DFT results

| compound | symmetry | functional | result |
|---|---|---|---|
| TiAgCu4 | F-43m | PET-OMAD-S (machine-learned potential) | cell volume V 309.7 Å³; number of formula units Z 4 |
| PtCdAl4 | C2/m, #12 | PBEsol | cell volume V 223.2 Å³; number of formula units Z 2; volume per atom 18.60 Å³ |